Computed values

| formula | symmetry | case | theory | result |
|---|---|---|---|---|
| ZnPtF$_{6}$(11-20) on a lithium niobate (11-20) substrate | - | - | r2SCAN+rVV10 | interfacial work of separation 1.02 J m⁻²; shortest interatomic distance across the interface 1.81 Å; interfacial dipole 0.17 eV |
| ZrZnGa2 | P4/mmm | - | DFT-HSE06 | frequency of the lowest Γ-point optical mode (negative values denote imaginary frequencies) 127.4 cm⁻¹ |
| Sc2Ag2Ga3 | Cmcm | - | DFT-r2SCAN | principal EFG component V$_{zz}$ at the Ag site -6.76 ×10²¹ V/m²; Ag quadrupolar asymmetry parameter η$_{Q}$ 0.78 |
| AgGaAl2 | R-3m | - | DFT-r2SCAN | interband imaginary permittivity ε″ at 3 eV 15; interband imaginary permittivity ε″ at 5 eV 2.3 |
| FrH2I | Pmmn | - | r2SCAN+rVV10 shifted to the HSE06 gap | refractive index n (λ → ∞) 1.72; ε$_{∞}$ 2.97; n(589 nm) 1.76; birefringence in the long-wavelength limit 0.044; birefringence Δn at 589 nm 0.048; Abbe no. 28 |
| NbSi$_{5}$C$_{6}$ | P3m1 | - | DFT-r2SCAN | mass density 3.848 g/cc; average nearest-neighbour interatomic distance 1.907 Å; unit cell dimension a 3.117 Å; length of lattice vector c 15.66 Å; ⟨d$_{NN}$⟩ (Nb site, 4-fold coordination) 2.073 Å |
| PuBi$_{2}$Rb$_{3}$S$_{6}$ | C2/m | - | r2SCAN+rVV10 shifted to the HSE06 gap | refractive index n (λ → ∞) 2.33; ε$_{∞}$ 5.42; n(589 nm) 2.43; birefringence in the long-wavelength limit 0.174; birefringence Δn at 589 nm 0.210; E$_{onset}$ (direct absorption, α = 1/μm) 3.53 eV |
| InCdSbSe | R3m | evaluated at temperature T = 300 K | r2SCAN+rVV10 | κ$_{lat}$ 6.0 W/(m·K); lattice thermal conductivity κ$_{pure}$ of isotopically pure material 6.1 W/(m·K); κ$_{lat}$ (grain size 100 nm) 2.9 W/(m·K); thermal diffusivity α (lattice only) 4.8 mm²/s; constant-volume volumetric heat capacity ρc_v 1.26 MJ/(m³ K); heat-capacity-weighted anharmonic phonon linewidth as a percentage of frequency 2.3 |